With DFT (PBEsol), we obtain for the (001) surface of Ge2Si [P21] (11.7 Å film, hydrogen-capped) a surface formation energy with respect to the bulk and H₂ molecules of 0.434 J m⁻².